Simulation summary

Q: What does PBEsol give for Y4InAl2N7 in R3m?
A: The softest optical mode frequency at q = 0 (negative if unstable) is 62.67 cm⁻¹, the mean clamped-ion dielectric constant is 8.718 and the static refractive index n(0) averaged over directions is 2.953.

Q: What does SevenNet-0 (machine-learned potential) give for the V_Bi^{×} defect in YCu2Bi2Te2O4 in I4/mmm (33-atom cell, from the pure elements) (remark: doubtful: it includes the strain energy of another functional's geometry)?
A: The energy of formation is 4.14 eV.

Task: estimate the PBEsol result for LaY5As6 in C2/m (remark: without LO-TO splitting).
Answer: highest optical phonon frequency at Γ 203 cm⁻¹

Q: What does r2SCAN + spin-orbit coupling give for BeSe in P4/nmm?
A: The spin-orbit split-off energy is 0.43 eV, the SOC-induced valence-band spin splitting is 0.00 meV, the linear-in-k valence-band spin-splitting parameter is 0.00 eV Å, the spin splitting ΔCB is 0.00 meV and the spin-splitting coefficient αCB is 0.00 eV Å.

Q: What does r2SCAN with HSE06 band edges give for the Sn_Zn defect in Zn2Sn2As3N in C2 (in equilibrium with the phases into which the crystal would decompose) (remark: further charges may be stable)?
A: The formation energy with the Fermi level at midgap is 0.47 eV.

Q: What does PBE0 give for Mg on B's site next to Mg on B's site in BN in F-43m?
A: The charge-state transition level (0/-) referenced to the VBM is 0.90 eV and the charge-state transition level (-/2-) referenced to the VBM is 2.26 eV.

Task: estimate the r2SCAN + spin-orbit coupling result for MgSb2Te4 in R-3m (remark: The undoped crystal's own electrons and holes change the coefficient by 10 μV/K or more up to 10¹⁸ per cm³ at 600 K and up to 10¹⁹ at 900 K, and the second set's often at heavier doping and lower temperature too. Those values, of which some even have their sign reversed, hang on the gap, and on giving electrons and holes the same relaxation time. r2SCAN usually makes a gap too narrow. HSE06 gives these bands a gap of 0.48 eV).
Answer: undoped a-axis Seebeck coefficient at 300 K -287 μV/K, undoped a-axis Seebeck coefficient at 600 K -167 μV/K, undoped a-axis Seebeck coefficient at 900 K -140 μV/K, intrinsic Seebeck coefficient along the c axis at 300 K 313 μV/K and intrinsic Seebeck coefficient along the c axis at 900 K -165 μV/K

Task: estimate the r²SCAN result for CaMg2CuAu4 in R-3m.
Answer: DOS at the Fermi level (SOC included) 0.26 per eV per atom

Q: What does r²SCAN give for NaBaP3O9 in P212121?
A: The bandgap pressure coefficient αP is 104 meV/GPa, the calculated band-gap deformation potential dE_g/d ln V is -3.97 eV, the calculated hydrostatic deformation potential of the lowest direct gap (dE/d ln V) is -4.09 eV and the bulk modulus B is 38.1 GPa.

Task: estimate the r2SCAN+rVV10 result for kagome potassium vanadium antimonide.
Answer: absolute value of the nuclear quadrupole coupling constant of vanadium 7.83 MHz and highest V NQR frequency 1.62 MHz

Q: What does r2SCAN with HSE06 band edges give for the C_Al defect in wurtzite aluminum nitride (in the growth that favours it most)?
A: The formation energy with the Fermi level at midgap is 4.85 eV.

Task: estimate the PBEsol result for Ga2TaAsO8 in Cmmm (-3.6% biaxial strain in the (010) plane).
Answer: strain energy Es 54.95 meV/atom and average in-plane stress (σxx + σyy)/2 (tensile > 0) -25.62 GPa

Q: What does PBEsol give for TiSiC2 in P3m1 (remark: doubtful)?
A: The static dielectric constant κ is 23.3.

Q: What does r²SCAN give for NiRh8 in I4/mmm?
A: The modulus of elasticity in shear is 146 GPa, the tensile modulus is 372 GPa, the ν is 0.27, the density is 12.1 g/cm³, the bulk modulus B is 272 GPa and the A^U is 0.29.

Task: estimate the r2SCAN+rVV10 result for K2Na3GaBr6 in C2/m.
Answer: Vzz at the K nucleus -0.72 ×10²¹ V/m², ηQ(K) 0.18, absolute value of the nuclear quadrupole coupling constant of potassium 1.05 MHz, highest K NQR frequency 0.527 MHz, Vzz at the Ga nucleus -0.48 ×10²¹ V/m² and ηQ(Ga) 0.06

Q: What does r2SCAN and r2SCAN+rVV10 give for La5InSe8 in I-4 (remark: signs depend on the cell's orientation)?
A: The ionic part of the EO coefficient r63 is -0.19 pm/V, the ionic part of the EO coefficient r41 is 0.14 pm/V, the ionic part of the EO coefficient r51 is -0.28 pm/V and the ionic part of the EO coefficient r13 is 0.27 pm/V.

Task: estimate the r2SCAN shifted to the HSE06 gap + spin-orbit coupling result for NaBiCl4 in C2/c.
Answer: long-wavelength refractive index 1.92, high-frequency dielectric constant 3.67, index of refraction at 589 nm 2.00, birefringence Δn at long wavelengths 0.035, birefringence Δn at 589 nm 0.042 and Abbe coefficient 14

Task: estimate the r2SCAN+rVV10 result for La3YP4 in Cmmm (remark: metallic, and in good metals electrons carry most of the heat).
Answer: bulk modulus divided by modulus of rigidity 1.56, speed of longitudinal sound waves 5.49 km/s, sound velocity vT (shear mode) 3.23 km/s, Debye sound velocity vD 3.58 km/s, Debye temperature (ΘD) 358 K and κ_min 0.75 W/m-K

Q: What does HSE06 give for Tl3SmHo2S6 in C2/m (remark: 4f levels left out)?
A: The calculated min. direct gap is 2.54 eV, the calculated Eg (with SOC) is 1.98 eV and the calculated minimum direct band gap with spin-orbit coupling is 2.35 eV.

Task: estimate the r²SCAN result for V14MoRh in P4/mmm (remark: metallic, and in good metals electrons carry most of the heat).
Answer: speed of longitudinal sound waves 6.00 km/s, sound velocity vT (shear mode) 2.53 km/s, Debye sound velocity vD 2.86 km/s, Debye temperature (ΘD) 359 K and κ_min 1.1 W/m-K

Task: estimate the r²SCAN result for MgZr3Al3 in P-6m2.
Answer: average volume per atom 19.6 Å³ per atom

Q: What does r²SCAN give for TmIn in Pm-3m?
A: The NN Tm–In separation is 3.20 Å.

Q: What does r²SCAN give for ordered Ge0.5Si0.5 in P-6m2?
A: The hole effective mass in the ab plane is 0.31 m_e and the hole mass parallel to the c-axis is 0.53 m_e.

Q: What does r2SCAN + spin-orbit coupling give for electrons as charge carriers in Ba2SrTeO6 in R-3?
A: The (PF/τ)_max (300 K) is 5.5 ×10¹⁰ W/(m K² s), the (PF/τ)_max (600 K) is 16 ×10¹⁰ W/(m K² s) and the (PF/τ)_max (900 K) is 27 ×10¹⁰ W/(m K² s).